HfMn2Al4 intermetallic in I4/mmm, No. 139 | PBEsol (remark: another spin order may be lower) | magnetic moment 4.15 μB per formula unit
YPdSi in Pmmn | r²SCAN | total magnetic moment per formula unit 0.00 μB